Within r2SCAN, Pd2AuZn (space group Fm-3m) is found to have a formation energy of -0.3 eV per atom.

Within HSE06, GaAlPAs (space group Pmm2) is found to have a formation energy of -0.6 eV per atom.

Within RPA@r²SCAN, V5W2 (space group R-3m) is found to have a formation energy of 0.0 eV per atom.

Within LDA, LiVPt2 (space group P4/mmm) is found to have a formation energy of -0.6 eV per atom.